Calculated properties

Task: estimate the PBEsol result for Ir2SnGeTe8 (P-1).
Answer: cell volume V 314.2 Å³ and number of formula units Z 1

Q: What does PET-OMAD-S (machine-learned potential) give for Sr$_{2}$GaTe$_{4}$ (P2$_{1}$/m, No. 11)?
A: The cell volume V is 452.0 Å³ and the number of atoms in the cell is 14.

Q: What does r2SCAN give for aluminum tantalate (I4$_{1}$md, No. 109)?
A: The cell volume V (24 atoms) is 247.4 Å³.

Task: estimate the SevenNet-0 (machine-learned potential) result for Ru$_{2}$Rh (C2/m, No. 12).
Answer: cell volume V (Z = 4) 168.7 Å³

Task: estimate the PBEsol result for Ca$_{2}$Bi (I4/mmm, No. 139).
Answer: cell volume V (Z = 4) 385.3 Å³

Q: What does PBEsol give for NaHg$_{2}$InS$_{4}$ (Cm, No. 8)?
A: The cell volume V is 414.4 Å³ and the number of atoms in the cell is 16.

Task: estimate the r2SCAN+D4 result for C$_{3}$H$_{6}$N$_{8}$ (P-1, No. 2).
Answer: cell volume V 284.3 Å³, number of atoms in the cell 34 and volume per atom 8.363 Å³

Task: estimate the PBE result for Tl$_{2}$MnF$_{6}$ (P-3m1, No. 164).
Answer: cell volume V (9 atoms) 155.3 Å³ and volume per atom 17.26 Å³

Task: estimate the r2SCAN result for Sc$_{3}$Ni$_{8}$Rh (R3m, No. 160).
Answer: cell volume V (hexagonal axes, Z = 3) 466.9 Å³

Task: estimate the PBEsol result for Cu$_{8}$Sb (I4/mmm, No. 139).
Answer: cell volume V (Z = 2) 225.3 Å³

Q: What does r2SCAN give for Ti$_{2}$Fe$_{3}$Co$_{4}$Si$_{3}$ (P-3m1, No. 164)?
A: The cell volume V is 135.6 Å³, the number of atoms in the cell is 12 and the volume per atom is 11.30 Å³.

Q: What does r2SCAN+rVV10 give for AgCuIn$_{2}$Sn$_{2}$S$_{8}$ (Imm2, No. 44)?
A: The cell volume V is 600.6 Å³ and the number of atoms in the cell is 28.

Task: estimate the r2SCAN result for Cd$_{3}$HgO$_{4}$ (Pm-3m, No. 221).
Answer: cell volume V 107.0 Å³, number of atoms in the cell 8 and volume per atom 13.38 Å³

Q: What does LDA give for Au2NiSn (P4/mmm)?
A: The cell volume V (4 atoms) is 63.71 Å³.

Q: What does r2SCAN give for La$_{2}$AmO$_{5}$ (C2/c, No. 15)?
A: The cell volume V (Z = 4) is 525.8 Å³ and the volume per atom is 16.43 Å³.

Task: estimate the PBEsol result for La5C2Te4 (I4/m).
Answer: cell volume V (22 atoms) 618.9 Å³